WC predicts that Li<sub>2</sub>O (space group Fm-3m) (+0.75% shear deformation between [001] and [110]) has a frequency of the lowest Γ-point optical mode (negative values denote imaginary frequencies) of 422.9 cm^-1.